Calculated properties

| crystal | space group | theory | remark | magnetic moment per formula unit [μB] |
|---|---|---|---|---|
| Ga2SrI4 | I4/mmm, #139 | r2SCAN+rVV10 | - | 0.00 |
| VBa4N4 | P-1, #2 | r2SCAN+rVV10 | - | 0.00 |
| MnGeO3 | Pbca | r2SCAN+U | in its own antiferromagnetic order | 0.00 |
| Ag2FeCl4 | Cmmm | r2SCAN+rVV10 | - | 0.00 |